{"formula": "beta-indium monoselenide", "sg": "No. 194", "xc": "r²SCAN+rVV10", "hole mass (in the ab plane) [m_e]": 1.7, "hole mass (along c) [m_e]": 0.12, "measured": "InSe (hexagonal): hole mass = 0.5 m_e (in the basal plane); InSe (γ, R3m): hole mass = 0.17 m_e (along c, photoluminescence)"}
{"formula": "monoclinic TaTiGe2Si2", "sg": "No. 12", "xc": "PBEsol", "remark": "without LO-TO splitting", "top optical phonon [cm-1]": 301}
{"formula": "rhombohedral Li4SrBi2", "sg": "No. 166", "xc": "HSE06", "calculated band gap [eV]": 0.96}
{"formula": "monoclinic ordered Cu2Al0.5Ga0.5S3", "sg": "No. 8", "xc": "PET-OMAD-S (machine-learned potential)", "remark": "without LO-TO splitting", "top optical phonon [cm-1]": 429}